Within TM, rhombohedral tellurium trioxide (R-3c, no. 167) (-1% equibiaxial strain in (0001)) is found to have an E_strained − E_unstrained of 1.414 meV/atom and a ⟨σ_∥⟩ (tension positive) of -1.613 GPa.
Within rVV10, rhombohedral Ca3Sb2S4Te2 (R-3m, no. 166) (+1.5% equibiaxial strain in (0001)) is found to have an E_strained − E_unstrained of 3.390 meV/atom and a ⟨σ_∥⟩ (tension positive) of 1.319 GPa.
tetragonal Sr2CuInO3S (P4/nmm, no. 129) (+1.6% equibiaxial strain in (001)) was studied in LDA+U, where its E_strained − E_unstrained equals 4.753 meV/atom and its ⟨σ_∥⟩ (tension positive) equals 2.983 GPa.
orthorhombic H2HgNCl (Pmma, no. 51) (uniaxial [010] strain of -0.5%) was studied in rVV10, where its E_strained − E_unstrained equals 0.024 meV/atom and its uniaxial stress σ (positive in tension) equals -0.099 GPa.